DFT results

Compound  Symmetry  Method  Unit cell volume (Z = 2) [Å³]  Volume per atom [Å³]
SnPb4S3Se2  I4/mmm  PET-OMat-S (machine-learned potential)  558.0  27.90